Computed values

According to DFT-PBE, monoclinic Au<sub>3</sub>Pd<sub>3</sub>Sn<sub>2</sub> (Pm, no. 6) has a volume of the conventional unit cell (8 atoms) of 143.9 Å³.

At the DFT-r2SCAN level, LiAs (P3221) shows a volume of the conventional unit cell of 109.0 Å³ and a number of formula units Z of 3.

According to DFT-r2SCAN, Si7C (P-43m) has a volume of the conventional unit cell (Z = 1) of 138.4 Å³ and a volume per atom of 17.30 Å³.

According to AM05, RhPt2Al2 (C2/m) has a volume of the conventional unit cell of 148.7 Å³ and a number of atoms in the cell of 10.

According to DFT-r2SCAN, orthorhombic KHfON (Pca2<sub>1</sub>, no. 29) has a volume of the conventional unit cell of 299.7 Å³, a number of formula units Z of 4 and a volume per atom of 18.73 Å³.

According to DFT-r2SCAN, monoclinic Li<sub>2</sub>Cl<sub>3</sub> (C2/m, no. 12) has a volume of the conventional unit cell of 381.4 Å³, a number of formula units Z of 4 and a volume per atom of 19.07 Å³.

According to DFT-r2SCAN, YNi4Si (Cmmm) has a volume of the conventional unit cell of 159.6 Å³ and a number of formula units Z of 2.

At the DFT-r2SCAN level, hexagonal Sr<sub>2</sub>Mg<sub>17</sub> (P6<sub>3</sub>/mmc, no. 194) shows a volume of the conventional unit cell (38 atoms) of 978.5 Å³.

According to DFT-r2SCAN, rhombohedral GaTi<sub>3</sub>N<sub>4</sub> (R3m, no. 160) has a volume of the conventional unit cell (hexagonal axes) of 479.0 Å³, a number of atoms in the cell of 48 and a volume per atom of 9.980 Å³.

At the r²SCAN+D3(BJ) level, triclinic C<sub>26</sub>H<sub>34</sub>N<sub>4</sub> (P-1, no. 2) (remark: doubtful: the cell isn't fully relaxed) shows a volume of the conventional unit cell (Z = 1) of 505.1 Å³.

According to MACE-MPA-0 (machine-learned potential), trigonal SrBiAsO<sub>6</sub> (P312, no. 149) has a volume of the conventional unit cell of 133.0 Å³ and a number of atoms in the cell of 9.

According to DFT-HSE06, tetragonal Mg<sub>2</sub>Zr<sub>2</sub>Li (I4/mmm, no. 139) (remark: doubtful: it relaxed to a cell whose proportions differ from the given one's by over 8%) has a volume of the conventional unit cell of 208.8 Å³ and a number of formula units Z of 2.

At the r²SCAN+rVV10 level, BPSe4 (I-4) shows a volume of the conventional unit cell (12 atoms) of 270.5 Å³ and a volume per atom of 22.54 Å³.

At the optB88-vdW level, BaAu2 (P6/mmm) shows a volume of the conventional unit cell of 85.25 Å³ and a number of formula units Z of 1.

According to r²SCAN+rVV10, hexagonal Ba<sub>3</sub>(BO<sub>3</sub>)As (P6<sub>3</sub>/mmc, no. 194) has a volume of the conventional unit cell (16 atoms) of 362.9 Å³.

At the DFT-PBEsol level, monoclinic Cd<sub>6</sub>TeS<sub>2</sub>Se<sub>3</sub> (Cm, no. 8) shows a volume of the conventional unit cell (Z = 2) of 629.3 Å³.